DFT results

formula	space group	system	method	result
CaAgIn2Br5	Cmc21	-	r2SCAN+rVV10	main component Vzz of the EFG tensor at Ag 8.38 ×10²¹ V/m²; silver electric field gradient (EFG) asymmetry parameter 0.56; main component Vzz of the EFG tensor at Ca 0.63 ×10²¹ V/m²; calcium electric field gradient (EFG) asymmetry parameter 0.50; modulus of the calcium nuclear quadrupole coupling e²Qq/h 0.623 MHz; max. NQR freq. (Ca) 0.130 MHz
Ca3Au2Sn4	C2/m	-	r2SCAN meta-GGA	g(EF) 0.39 per eV per atom
beta-nickel diarsenate(010)	C2/m	Ni termination above 2 O	r2SCAN+U	surface energy σ 0.73 J m-2
Au5GeBi	P4/mmm	-	r2SCAN meta-GGA	second-order elastic constant C11 111 GPa; second-order elastic constant C12 90.5 GPa; second-order elastic constant C13 101 GPa; second-order elastic constant C33 124 GPa; second-order elastic constant C44 7.7 GPa; second-order elastic constant C66 12.7 GPa